Computed values

Li$_{2}$ZnSiTe$_{4}$ (I$\bar{4}$2m) by HSE06 -> formation energy -0.63 eV per atom
AlInGa2PSb3 (P1), ordered P1 structure with 83% unlike-atom pairs by PBEsol -> formation energy -0.11 eV per atom